Simulation summary

At the HSE06 level, orthorhombic GaZn2AgS4 (space group Pmn2_1, orthorhombic) (temperature: 300) shows a lattice thermal cond. κ_latt ∥ c (T = 300 K, HSE06, Boltzmann eq.) of 5.42 W/m-K. According to HSE06, monoclinic SnAu2ZnS4 (space group C2/m, monoclinic) (temperature: 300) has a lattice thermal cond. κ_latt ∥ c (T = 300 K, HSE06, Boltzmann eq.) of 1.78 W/m-K. According to HSE06, monoclinic Hf6Cs2O13 (space group C2/m, monoclinic) (temperature: 300) has a lattice thermal cond. κ_latt ∥ c (T = 300 K, HSE06, Boltzmann eq.) of 4.03 W/m-K.